With SevenNet-0 (machine-learned potential), we obtain for TiRu$_{2}$Al (space group #123) a volume of the unit cell (Z = 1) of 56.15 Å³.

With r²SCAN, we obtain for CoSi (space group Cmcm) a cell volume V of 86.48 Å³ and a number of atoms in the cell of 8.

With SevenNet-0 (machine-learned potential), we obtain for PbSc$_{2}$ZrO$_{6}$ (space group #155) a unit cell volume (hexagonal axes) of 394.7 Å³, a number of formula units Z of 3 and a volume per atom of 13.16 Å³.

Calculations on Gd$_{2}$CoAl$_{4}$Sn$_{2}$ (space group #139) with GGA-PBEsol yield a unit cell volume of 362.5 Å³ and a number of formula units Z of 2.

Calculations on AgAs$_{2}$ (space group #14) with PET-OMAD-S+D3(BJ) (machine-learned potential) yield a volume of the unit cell (12 atoms) of 249.3 Å³.

With r²SCAN+rVV10, we obtain for Cu$_{6}$Zn$_{3}$As$_{4}$S$_{12}$ (space group #1) a unit-cell volume (Z = 1) of 470.7 Å³ and a volume per atom of 18.83 Å³.

With r²SCAN, we obtain for LiPb$_{3}$ (space group #221) a unit cell volume of 111.6 Å³ and a number of formula units Z of 1.

With GGA-PBE, we obtain for CrCoNi$_{2}$B$_{4}$ (space group #6) a cell volume V of 64.79 Å³ and a number of atoms in the cell of 8.

With PET-OMat-S (machine-learned potential), we obtain for CaIn2Si2 (space group P4mm) a unit cell volume (5 atoms) of 142.3 Å³.

With GGA-PBEsol, we obtain for SnO$_{2}$ (space group #154) a conventional cell volume (Z = 3) of 148.0 Å³.

Calculations on MnTi$_{5}$N$_{6}$ (space group #12) with r²SCAN yield a unit cell volume of 229.9 Å³ and a number of atoms in the cell of 24.

With GGA-PBEsol, we obtain for Zr$_{3}$Ir$_{2}$PdAl$_{3}$ (space group #189) a conventional cell volume of 154.0 Å³ and a number of formula units Z of 1.

With r²SCAN, we obtain for HfW$_{7}$ (space group #229) a unit cell volume of 261.1 Å³, a number of atoms in the cell of 16 and a volume per atom of 16.32 Å³.

Calculations on Co$_{2}$RhAl$_{3}$ (space group #65) with HSE yield a cell volume (Z = 2) of 142.0 Å³.

With r²SCAN, we obtain for La$_{3}$Tl$_{4}$Sn$_{2}$ (space group #12) a unit-cell volume (18 atoms) of 553.1 Å³.

Calculations on Li$_{6}$Nb$_{2}$O$_{7}$ (space group #15) with HSE yield a conventional cell volume (Z = 4) of 571.8 Å³ and a volume per atom of 9.530 Å³.

Calculations on Sr4N2Se (space group Cmcm) with GGA-PBEsol yield a unit cell volume of 654.6 Å³, a number of atoms in the cell of 28 and a volume per atom of 23.38 Å³.

Calculations on CaGa$_{2}$P$_{2}$O$_{7}$ (space group #155) with r²SCAN yield a cell volume V (hexagonal axes) of 529.9 Å³ and a number of formula units Z of 3.

Calculations on KPbIrH$_{6}$ (space group #216) with SevenNet-0 (machine-learned potential) yield a unit cell volume of 440.2 Å³ and a number of atoms in the cell of 36.

With r²SCAN, we obtain for PtSbAs (space group P213) a conventional cell volume of 245.4 Å³, a number of formula units Z of 4 and a volume per atom of 20.45 Å³.

With r²SCAN, we obtain for Zr2NiAs (space group P21/m) a unit cell volume (8 atoms) of 141.2 Å³.

With GGA-PBEsol, we obtain for MgZnCdS$_{3}$ (space group #1) a unit cell volume of 264.3 Å³ and a number of atoms in the cell of 12.

Calculations on CuInSe$_{2}$ (space group #5) with PET-MAD-S 1.6+D3(BJ) (machine-learned potential) yield a unit cell volume (8 atoms) of 183.8 Å³ and a volume per atom of 22.97 Å³.

Calculations on filled β-cristobalite-type CsTaN$_{2}$ with r²SCAN yield a unit cell volume of 701.4 Å³ and a number of formula units Z of 8.